GGA-PBEsol run on HgGa2PbBr4 in C2/m, No. 12 finished: min. optical phonon freq. at Γ (imag. as negative) = 12.57 1/cm
r²SCAN run on NaO2Cl in C2/c, No. 15, uniaxially strained by -0.5% along [001] finished: min. optical phonon freq. at Γ (imag. as negative) = 78.79 1/cm, mean clamped-ion dielectric constant = 2.550, direction-averaged n(0) = 1.597
HSE run on rock-salt GaTe, uniaxially strained by -1% along [111] finished: min. optical phonon freq. at Γ (imag. as negative) = 73.41 1/cm
r²SCAN run on CdZn2HgSeTe3 in Cm, -1% biaxial strain in the (001) plane finished: min. optical phonon freq. at Γ (imag. as negative) = 22.36 1/cm